First-principles data

Calculations on Cu2Pd3Ca3 in No. 63 with r2SCAN yield a unit-cell volume of 647.4 Å³, a number of atoms in the cell of 32 and a volume per atom of 20.23 Å³.

Calculations on AlZn2AgCa in No. 44 with PBEsol yield a unit cell volume of 191.3 Å³ and a number of formula units Z of 2.

With EAM (force field), we obtain for AuCoFe in No. 25 a volume of the unit cell of 79.17 Å³ and a number of atoms in the cell of 6.

Calculations on IrFeCaGe2 in No. 119 with PBEsol yield a unit-cell volume (Z = 2) of 169.3 Å³.

With r2SCAN+rVV10, we obtain for ZrHfCl2 in No. 160 a unit cell volume (hexagonal axes) of 265.2 Å³ and a number of formula units Z of 3.

With PET-OMat-S (machine-learned potential), we obtain for NbTi4N5 in No. 71 a volume of the unit cell (Z = 2) of 198.3 Å³.

Calculations on LaCuFeO6 in No. 1 with r2SCAN+U yield a unit cell volume (Z = 1) of 124.6 Å³.

With PBE+D4, we obtain for TlGaSSe in P3m1 a unit cell volume (Z = 2) of 205.7 Å³.

Calculations on Ti3Al4C6 in No. 166 with PBEsol yield a cell volume V (hexagonal axes) of 416.2 Å³ and a number of atoms in the cell of 39.

With PET-OMAD-S (machine-learned potential), we obtain for ordered In0.75Al0.25N in No. 6 a cell volume (8 atoms) of 113.0 Å³.

Calculations on Ni3ZrGe2 in No. 12 with PBEsol yield a conventional cell volume (Z = 6) of 491.4 Å³ and a volume per atom of 13.65 Å³.

Calculations on Sc3MoC4 in Immm with r2SCAN yield a cell volume of 191.0 Å³ and a number of formula units Z of 2.